Computed values

When MoTe₄W in No. 187 is calculated with rev-vdW-DF2, the conventional cell volume is 152.4 Å³, the number of atoms in the cell is 6 and the volume per atom is 25.40 Å³.

We ran optPBE-vdW on HfSnTi₂ in No. 63 and found that its volume of the unit cell (16 atoms) is 309.1 Å³ and its volume per atom is 19.32 Å³.